Calculated properties

| Formula | Symmetry | Case | Functional | Remark | Result | measured |
|---|---|---|---|---|---|---|
| Sc3Mg2Pd2 | C2/m | - | r2SCAN | - | ε′(633 nm) -4.3; imaginary dielectric function ε_2(633 nm) 16 | - |
| KZnScCl6 | P-31c | - | r²SCAN+rVV10 | - | electron DOS mass m_de 4.0 m_0; N_C (300 K) 2e+20 cm^-3; energy offset of the second conduction band from the first 0.00 eV; hole effective mass m_h* 6.2 m_0; hole DOS effective mass 12 m_0; effective density of states at the valence band edge at 300 K 1e+21 cm^-3 | - |
| W2MoSe6 | P-6m2 | - | r²SCAN and r²SCAN+rVV10 | signs depend on the cell's orientation | ionic Pockels coefficient r22 0.01 pm/V | - |
| CaGeO3 wollastonite | P-1 | - | G0W0@r²SCAN, before the exciton | - | computed QP gap E_g (G₀W₀, no e–h interaction) 6.60 eV | - |
| CaSc2S4 | Pnma | - | r2SCAN | - | m_e*[010] 0.36 m_0; effective mass of electrons along the crystallographic c axis 1.1 m_0; electron mass parallel to the a-axis 1.6 m_0 | - |
| AuIn | P2_1/m | - | RPA@r²SCAN | doubtful: it includes the strain energy of another functional's geometry | formation energy per atom -0.24 eV/atom | AuIn (phase not stated): formation enthalpy = -10.8 kcal/mol (298.15 K) |
| Pd8In2Bi | P4/mmm | - | r2SCAN | - | shear modulus 47.3 GPa; elastic modulus (E) 128 GPa; Poisson's ratio σ 0.35; mass per unit volume 11.3 g cm⁻³; bulk modulus −V(∂P/∂V) 144 GPa; universal elastic anisotropy index 0.90 | - |
| Nb2Mo3 | I4/mmm | - | HSE06 | - | lowest optical phonon frequency at Γ (imaginary shown as negative) 107.8 cm⁻¹ | - |
| InGa3Al4P8 | R3m | - | r2SCAN | - | computed E_gap 1.50 eV | - |
| LaRu2GaC | Cmcm | - | r2SCAN | metallic, and in good metals electrons carry most of the heat | B/G 2.73; longitudinal elastic wave velocity (v_l) 5.15 km s⁻¹; sound velocity v_T (shear mode) 2.55 km s⁻¹; average acoustic velocity 2.87 km s⁻¹; θ_D 334 K; amorphous limit of the lattice thermal conductivity 0.87 W/(m K) | - |
| Zn4SSe2Te | R3m | - | TM | - | N(E) within ~0.2 eV of E_F 0.178 states/eV per atom | - |
| Fe6GaGe | P4/mmm | (001) biaxial strain, ε = +1.5% | PBEsol | - | strain-induced change in total energy 2.926 meV atom⁻¹; average in-plane stress (tensile positive) 2.348 GPa | - |